TaMoB2 (Amm2) | HSE03 | unit cell volume: 85.39 Å³ | number of atoms in the cell: 8
Cu2PdF6 (P21) | r2SCAN | volume of the conventional unit cell: 220.0 Å³ | number of atoms in the cell: 18
TaP4 (C2/c) | PBEsol | volume of the conventional unit cell (Z = 4): 338.5 Å³ | volume per atom: 16.92 Å³
ZnCdSn2Sb4 (I-4) | r2SCAN | cell volume (16 atoms): 532.1 Å³
PtAg3 (I4/mmm) | PET-OMAD-S (machine-learned potential) | unit cell volume (8 atoms): 128.6 Å³
RbKCd2As2 (P-3m1) | r2SCAN | volume of the unit cell: 185.9 Å³ | number of formula units Z: 1
Mg2(SO4)S (C2/m) | r2SCAN+rVV10 | unit cell volume: 2131 Å³ | number of atoms in the cell: 160 | volume per atom: 13.32 Å³
Cd3Zn2Te4Se (Cm) | PET-MAD-S 1.6 (machine-learned potential) | unit cell volume: 619.9 Å³ | number of formula units Z: 2
Pd (P-62m) | PBEsol | conventional cell volume: 861.9 Å³ | number of atoms in the cell: 58
Y5Ni2Bi (I4/mcm) | r2SCAN | cell volume (Z = 4): 801.0 Å³
Ta2SiO7 (C2) | r2SCAN+rVV10 | unit-cell volume (160 atoms): 1968 Å³
Bi2SeS2 (Pnma) | r2SCAN+rVV10 | volume of the conventional unit cell (20 atoms): 522.0 Å³ | volume per atom: 26.10 Å³
olivine-type Mg2GeSe4 | r2SCAN | cell volume V (Z = 4): 672.6 Å³
Ag3HgVO4 (P1) | r2SCAN | unit cell volume: 138.3 Å³ | number of atoms in the cell: 9
IrCoGe4 (P4/mmm) | MACE-MPA-0 (machine-learned potential) | unit cell volume (Z = 1): 98.11 Å³
perovskite KMgF3 | optB88-vdW | volume of the unit cell (Z = 1): 64.25 Å³
La2ZnSnO6 (P4/mmm) | PBEsol | volume of the conventional unit cell: 128.5 Å³ | number of formula units Z: 1
Mg2Pt9Ir (P4/mmm) | r2SCAN | volume of the unit cell (Z = 1): 181.6 Å³
Hg3In3As2PSe3 (Cm) | r2SCAN | volume of the conventional unit cell (24 atoms): 682.8 Å³
Mn2Ni8Ga3Al2Si (P4mm) | r2SCAN | unit cell volume (16 atoms): 187.8 Å³
ZrGe2O6 (P-31m) | PET-MAD-S 1.6 (machine-learned potential) | conventional cell volume (Z = 1): 94.23 Å³ | volume per atom: 10.47 Å³
Na2AgAuTe2 (P-6m2) | MACE-MPA-0 (machine-learned potential) | cell volume: 165.7 Å³ | number of formula units Z: 1 | volume per atom: 27.62 Å³
BaZn7O8 (P3m1) | HSE06 | volume of the unit cell: 211.2 Å³ | number of formula units Z: 1
InSbS3 (Cm) | HSE06+D3(BJ) | cell volume V (Z = 2): 223.5 Å³ | volume per atom: 22.35 Å³
VRh2Zn (Fm-3m) | r2SCAN | unit-cell volume: 214.7 Å³ | number of formula units Z: 4
TaW3Mo4 (P2/m) | HSE06 | unit cell volume: 126.7 Å³ | number of atoms in the cell: 8
K2CaC2O6 (R-3m) | LDA | unit cell volume (hexagonal axes, Z = 3): 426.1 Å³ | volume per atom: 12.91 Å³
Zr2Pt3Si4 (Cmce) | r2SCAN | unit cell volume: 562.7 Å³ | number of atoms in the cell: 36 | volume per atom: 15.63 Å³
Li3MnF5 (P21) | PBE | unit cell volume (18 atoms): 214.9 Å³ | volume per atom: 11.94 Å³
KAgH2F4 (I422) | r2SCAN | volume of the unit cell (16 atoms): 192.7 Å³ | volume per atom: 12.04 Å³
NbW3 (P42/mmc) | HSE06 | cell volume (8 atoms): 131.6 Å³
SrMg4O5 (C2/m) | MACE-MPA-0 (machine-learned potential) | cell volume: 231.7 Å³ | number of atoms in the cell: 20